First-principles data

Q: What does PET-OMat-S (machine-learned potential) give for Hf2ZrTi3N6 (C2/m)?
A: The cell volume V is 258.7 Å³, the number of atoms in the cell is 24 and the volume per atom is 10.78 Å³.

Q: What does r2SCAN+rVV10 give for LiAgO₂ (Pnma)?
A: The cell volume V (16 atoms) is 199.8 Å³.

Q: What does DFT-PBEsol give for tantalum carbide (P3m1)?
A: The cell volume V is 137.3 Å³ and the number of formula units Z is 5.

Task: estimate the DFT-r2SCAN result for Na₁₀Be₄Si₄O₁₇ (P-43m).
Answer: cell volume V 381.5 Å³ and number of formula units Z 1

Q: What does SG4 give for PdCu₃ (Cmcm)?
A: The cell volume V (Z = 4) is 197.0 Å³.

Q: What does BEEF-vdW give for Mg₃ZnZr₄Bi₄ (I4mm)?
A: The cell volume V is 596.2 Å³ and the number of atoms in the cell is 24.

Task: estimate the DFT-r2SCAN result for BaLaZnNbO6 (P1).
Answer: cell volume V 132.5 Å³ and number of atoms in the cell 10

Task: estimate the MACE-MPA-0 (machine-learned potential) result for Pd₂P (Cmc2₁).
Answer: cell volume V (24 atoms) 359.2 Å³